Simulation summary

- fluorite-type AuIn₂: DFT (LDA) unit cell volume 269.6 Å³, number of formula units Z 4
- RbLaSi₄ [Pmmm]: PET-OMat-S (machine-learned potential) unit cell volume (Z = 1) 164.6 Å³